[r²SCAN] ε-bismuth trioxide, under biaxial strain of +3% in the (100) plane, other dimensions fixed: lowest optical phonon at the zone centre (negative if imaginary) = 21.52 cm⁻¹, mean electronic relative permittivity = 4.889, long-wavelength refractive index (mean over directions) = 2.211 [observed: unstrained Bi2O3 (P21/c): refractive index 2.45 (at 589 nm)]
[r2SCAN with HSE06 band edges] 4H-Ge (P63/mmc), Ga on Ge's site, site 4f at 1/3 2/3 0.16, in the growth that favours it most: formation energy with Fermi level at valence band top (charge 0) = 0.07 eV, formation energy with Fermi level at valence band top (charge -1) = 0.09 eV
[r²SCAN] MgZn₆Ga₆ (#191): interband ε2 (0.5 eV) = 206, interband ε2 (0.75 eV) = 160, interband ε2 (1 eV) = 105, interband ε2 (1.25 eV) = 81, interband ε2 (1.5 eV) = 57, interband ε2 (2 eV) = 27
[HSE06] Sr₂ZnO₃ (#62), (101) surface, terminated by Zn over O, from the bulk band edges: surface electron affinity = 1.40 eV